DFT results

DFT (PBEsol) gives Mn5Al6 in Immm a cell volume of 293.5 Å³ and a number of formula units Z of 2.

r2SCAN meta-GGA predicts that L12 HfPt$_3$ has a cell volume of 64.34 Å³, a number of formula units Z of 1 and a volume per atom of 16.08 Å³.

MACE-MPA-0 (machine-learned potential) predicts that BaCaMnCoO5 in I4/mmm has a cell volume of 473.3 Å³ and a number of formula units Z of 4.

MACE-MPA-0 (machine-learned potential) gives ScBiO$_3$ in Cm, monoclinic a cell volume (20 atoms) of 285.8 Å³ and a volume per atom of 14.29 Å³.

r²SCAN+rVV10 gives Pt2Co4AlGa5 in I4/mmm a cell volume of 298.7 Å³ and a number of formula units Z of 2.

Stillinger-Weber (force field) gives Cd2Zn3S2Te3 in R3m a cell volume (hexagonal axes) of 802.3 Å³ and a number of formula units Z of 3.

rev-vdW-DF2 predicts that SiAsI in P3m1, trigonal has a cell volume (Z = 1) of 76.44 Å³ and a volume per atom of 25.48 Å³.

DFT (PBE) predicts that CrAu$_4$ in I4/m, tetragonal has a cell volume (Z = 2) of 173.8 Å³.

HSE06 hybrid DFT predicts that ZrPtPdMg in F$\bar{4}$3m, cubic has a cell volume of 275.4 Å³ and a number of formula units Z of 4.

PBE+D3(BJ) gives Bi3SbS6 in R3m a cell volume (hexagonal axes) of 749.6 Å³ and a number of formula units Z of 3.

PET-OMat-S (machine-learned potential) predicts that Mg$_4$SnSe$_2$Te$_3$ in R3m, rhombohedral has a cell volume (hexagonal axes, Z = 3) of 765.6 Å³ and a volume per atom of 25.52 Å³.

r2SCAN meta-GGA gives ZnAl2Se4 in I-4 a cell volume (14 atoms) of 338.5 Å³ and a volume per atom of 24.18 Å³.

r2SCAN meta-GGA predicts that Heusler Ru$_2$MnSi in Fm$\bar{3}$m, cubic has a cell volume of 203.5 Å³, a number of formula units Z of 4 and a volume per atom of 12.72 Å³.

r2SCAN meta-GGA gives VIr$_3$Ga$_2$ in P4/mmm, tetragonal a cell volume of 82.98 Å³, a number of atoms in the cell of 6 and a volume per atom of 13.83 Å³.

r²SCAN+rVV10 predicts that Ni$_3$GeS$_5$ in R$\bar{3}$m, rhombohedral has a cell volume (hexagonal axes, 216 atoms) of 3506 Å³.

r²SCAN+rVV10 predicts that aragonite CaCO$_3$ has a cell volume (Z = 4) of 220.4 Å³.

r2SCAN meta-GGA predicts that RuPtAl2 in P4/mmm has a cell volume of 54.72 Å³ and a number of atoms in the cell of 4.

r2SCAN meta-GGA gives Ag$_2$PbMgS$_4$ in I$\bar{4}$, tetragonal a cell volume (Z = 2) of 394.2 Å³.

r2SCAN meta-GGA predicts that ThRh$_2$P$_2$ in P4/nmm, tetragonal has a cell volume (10 atoms) of 167.2 Å³.

DFT (PBE) predicts that cubic Laves phase MgZn$_2$ has a cell volume (24 atoms) of 389.1 Å³.

DFT-LDA gives SrAu$_2$GaSn in I$\bar{4}$m2, tetragonal a cell volume (10 atoms) of 221.8 Å³.

DFT (PBEsol) gives Sc4AlN5 in R-3m a cell volume (hexagonal axes) of 318.5 Å³, a number of formula units Z of 3 and a volume per atom of 10.62 Å³.

DFT (PBE) predicts that Cd2ZnSeTe2 in I-4m2 has a cell volume (12 atoms) of 378.5 Å³.

DFT (PBEsol) gives In$_2$AlGaAs$_4$ in P3m1, trigonal a cell volume of 203.6 Å³, a number of formula units Z of 1 and a volume per atom of 25.45 Å³.